tetragonal K₂FeFCl₄ in P4/mmm, tetragonal was studied in PBEsol (remark: not the ground state; doubtful: two programs disagree under PBEsol), where its n at 589 nm equals 1.792 and its imaginary part of the refractive index at 589 nm equals 0.595.

rhombohedral ScIn(BO₃)₂ in R-3, rhombohedral was studied in r2SCAN shifted to the HSE06 gap, where its ordinary index n_o at 589 nm (E ⊥ c) equals 1.87 and its index of refraction for c-polarized light (589 nm) equals 1.79.

MnAl2I2Br6 in C2/m was studied in r2SCAN+U+rVV10 shifted to the HSE06 gap, where its refractive index at 589 nm for light polarized along b equals 1.83, its refractive index at 589 nm in a direction 4° from the a axis equals 1.91 and its refractive index approximately perpendicular to (001) at a wavelength of 589 nm equals 1.96.

Within r2SCAN shifted to the HSE06 gap, monoclinic Ho₄TiO₄Se₄ in C2/m, monoclinic is found to have a refractive index at 589 nm for light polarized along b of 1.93, a principal refractive index at 589 nm (axis inclined 8° to c) of 2.55 and a n (λ = 589 nm, E nearly ⊥ bc) of 2.62.